Crystal  Space group  Theory  Result
Cu2OCl2  Fddd, orthorhombic  r²SCAN  Cu RMS displacement per axis at 0 K 0.046 Å; O RMS displacement per axis at 0 K 0.056 Å; Cl RMS displacement per axis at 0 K 0.061 Å
CuMnIn2Te4  I-42m  r²SCAN+rVV10  Cu RMS displacement per axis at 0 K 0.056 Å; Mn RMS displacement per axis at 0 K 0.055 Å; In RMS displacement per axis at 0 K 0.048 Å; Te RMS displacement per axis at 0 K 0.047 Å
CrSi2-type niobium digermanide  -  r²SCAN  Nb RMS displacement per axis at 0 K 0.033 Å; Ge RMS displacement per axis at 0 K 0.038 Å
beta-osmium tetraphosphide  -  r²SCAN  Os RMS displacement per axis at 0 K 0.025 Å; P RMS displacement per axis at 0 K 0.041 Å
Mn3Pd20P6  Fm-3m, cubic  r²SCAN  Mn RMS displacement per axis at 0 K 0.055 Å; Pd RMS displacement per axis at 0 K 0.040 Å; P RMS displacement per axis at 0 K 0.046 Å
potassium plumbate  P63/mcm, hexagonal  r²SCAN  K RMS displacement per axis at 0 K 0.056 Å; Pb RMS displacement per axis at 0 K 0.030 Å; O RMS displacement per axis at 0 K 0.060 Å
MnRhAs  P-62m  r²SCAN  Mn RMS displacement per axis at 0 K 0.049 Å; Rh RMS displacement per axis at 0 K 0.038 Å; As RMS displacement per axis at 0 K 0.039 Å
Ti3InN  Pm-3m  r²SCAN  Ti RMS displacement per axis at 0 K 0.044 Å; In RMS displacement per axis at 0 K 0.035 Å; N RMS displacement per axis at 0 K 0.054 Å
dicobalt nitride  Pnnm, orthorhombic  r²SCAN  Co RMS displacement per axis at 0 K 0.042 Å; N RMS displacement per axis at 0 K 0.053 Å
C15 HfNi2  Fd-3m  r²SCAN  Hf RMS displacement per axis at 0 K 0.037 Å; Ni RMS displacement per axis at 0 K 0.041 Å
BaS4O13  C2/c, monoclinic  r²SCAN  Ba RMS displacement per axis at 0 K 0.041 Å; S RMS displacement per axis at 0 K 0.050 Å; O RMS displacement per axis at 0 K 0.071 Å
sillenite Bi12GeO20  -  r²SCAN  Bi RMS displacement per axis at 0 K 0.033 Å; Ge RMS displacement per axis at 0 K 0.038 Å; O RMS displacement per axis at 0 K 0.063 Å
Bi6WO12  R-3, rhombohedral  r²SCAN+rVV10  Bi RMS displacement per axis at 0 K 0.031 Å; W RMS displacement per axis at 0 K 0.028 Å; O RMS displacement per axis at 0 K 0.063 Å
cobalt orthovanadate  Cmc21, orthorhombic  r²SCAN+U  Co RMS displacement per axis at 0 K 0.041 Å; V RMS displacement per axis at 0 K 0.037 Å; O RMS displacement per axis at 0 K 0.057 Å
bismuth indate  Pnma, orthorhombic  r²SCAN  Bi RMS displacement per axis at 0 K 0.032 Å; In RMS displacement per axis at 0 K 0.033 Å; O RMS displacement per axis at 0 K 0.061 Å
Cs2NiO2  I4/mmm, tetragonal  r²SCAN+U+rVV10  Cs RMS displacement per axis at 0 K 0.048 Å; Ni RMS displacement per axis at 0 K 0.053 Å; O RMS displacement per axis at 0 K 0.077 Å